DFT results

Experiment gives SrHI (P4/nmm) a density of 4.43 g/cm³ (PbClF type, 298 K).
Task: estimate the r2SCAN result for SrHI (space group P4/nmm).
Answer: mass density 4.36 g/cc, energy relative to the most stable decomposition products -41 meV atom⁻¹ and atomisation energy per atom 3.16 eV per atom

Task: estimate the r2SCAN result for Cs2Bi2GeTe5 (space group No. 160).
Answer: electronic dielectric constant 12.61

Task: estimate the r2SCAN result for neutral hydrogen at an interstitial site in rutile rhodium dioxide (24-atom supercell).
Answer: DOS near EF (about ±0.4 eV) 0.527 states/eV per atom

Q: What does PBEsol give for D022 titanium trialuminide (9 GPa)?
A: The in-plane ρλ product is 13.57 10⁻¹⁶ Ω m² and the ρλ along the c-axis is 14.32 10⁻¹⁶ Ω m².

Measurements on SnO (P4/nmm) find a band gap of 0.7 eV.
Task: estimate the HSE06 result for α-stannous oxide.
Answer: calculated electronic band gap 0.4 eV

Task: estimate the PBE result for ScTa2W3Pt2 (space group No. 123).
Answer: average volume per atom 17 Å^3/atom

Q: What does PBEsol give for NbPd2 (space group No. 71)?
A: The bulk modulus B0 is 223 GPa.

Q: What does r2SCAN give for Ge, doped with 10^18.9 cm⁻³ Ga, grown at 900 °C (remark: in holes, at the solubility limit)?
A: The log₁₀ of the upper limit on doping in cm⁻³ is 20.94.

Task: estimate the r2SCAN+U result for LiMg2CoO4 (space group No. 166).
Answer: net magnetization 0.0 μ_B/atom

Task: estimate the PBE result for Fe2F7 (space group No. 74).
Answer: mass density 2.82 g/cc, energy relative to the most stable decomposition products 13 meV atom⁻¹ and atomisation energy per atom 4.03 eV per atom

Task: estimate the r2SCAN with the coupling to phonons result for Ni3Sn-type Ti3In.
Answer: electronic specific heat coefficient γ calculated with r2SCAN 7.97 mJ/(mol K²)

Q: What does r2SCAN give for HfTi2Os3 (space group No. 123)?
A: The mass density is 15.13 g/cc, the energy relative to the most stable decomposition products is 29 meV atom⁻¹, the atomisation energy per atom is 7.45 eV per atom and the density of states at the Fermi level is 0.16 per eV per atom.

Task: estimate the TASK result for Rb2Ba2Te3 (space group I213).
Answer: calculated Eg,dir^TASK − Eg,fund^TASK 0.00 eV

Task: estimate the r2SCAN result for Ta10Mo2Ni3 (space group No. 65).
Answer: net magnetization 0.0 μ_B/atom

Task: estimate the r2SCAN result for Na2Ga2As2O (space group No. 160).
Answer: net magnetization 0.0 μ_B/atom

Q: What does HSE06 give for BiUO4 (space group No. 166)?
A: The calculated electronic band gap is 2.2 eV.

Task: estimate the r2SCAN result for the (010) surface of MoBe (space group Cmcm).
Answer: surface formation energy 3.0 J m-2

Q: What does r2SCAN+U give for Rb5Mn6F17 (space group Cmmm)?
A: The bulk modulus B0 is 69 GPa.

As measured, FeO (wüstite, Fm-3m) has a formation enthalpy of -272 kJ/mol (298.15 K, actual composition about Fe0.95O).
Task: estimate the r2SCAN+U result for FeO (space group P-4m2).
Answer: heat of formation -1.4 eV per atom

Task: estimate the r2SCAN result for Sr5(PO4)3Br (space group No. 176).
Answer: mass density 4.28 g/cc, energy relative to the most stable decomposition products -17 meV atom⁻¹ and atomisation energy per atom 5.72 eV per atom

Task: estimate the PET-MAD-S 1.6 (machine-learned potential) result for MgGeN2 (space group R3m) (+1.5% biaxial strain in the (0001) plane, other dimensions held).
Answer: strain energy per atom 5.929 meV atom⁻¹ and half-trace of the in-plane stress tensor (compression negative) 5.076 GPa

Experimentally, NaF (Fm-3m) has a band gap of 11.6 eV (NaCl structure).
Task: estimate the r2SCAN+rVV10 result for rock-salt sodium fluoride (space group No. 225).
Answer: calculated electronic band gap 7.4 eV

Task: estimate the HSE06 result for Co2IBr5 (space group No. 92).
Answer: calculated electronic band gap 2.4 eV

Q: What does r2SCAN+rVV10 give for GdBi3O6 (space group No. 11)?
A: The mass density is 8.86 g/cc and the atomisation energy per atom is 4.81 eV per atom.

Q: What does PBEsol give for Zn4S3Se (space group No. 156)?
A: The static εr is 9.

Q: What does r2SCAN, from the optical spectrum give for SrCaPd (space group No. 62)?
A: The intraband plasma frequency is 2.69 eV.

Q: What does PET-OMat-S (machine-learned potential) give for a HfNb2CN2(010) slab (space group No. 44) (4.4-Å-thick slab)?
A: The surface formation energy is 1.3 J m-2.

Task: estimate the HSE06 result for KMgH2(BH4) (space group No. 8).
Answer: calculated lowest direct bandgap 4.58 eV, mass density 1.36 g/cc and energy relative to the most stable decomposition products 93 meV atom⁻¹

Q: What does r2SCAN give for FeNi3P2 (space group No. 224)?
A: The mass density is 7.07 g/cc, the energy relative to the most stable decomposition products is 6 meV atom⁻¹, the atomisation energy per atom is 4.70 eV per atom and the density of states at the Fermi level is 0.54 per eV per atom.

Q: What does PBE give for NaV2H7 (space group No. 63)?
A: The heat of formation is -0.1 eV per atom.

Task: estimate the r2SCAN result for Co3Pt (space group No. 194).
Answer: average volume per atom 12 Å^3/atom

Q: What does r2SCAN give for BaGa2SnSe6 (space group No. 1) (remark: without LO-TO splitting)?
A: The ω_max(Γ) is 266 cm^-1.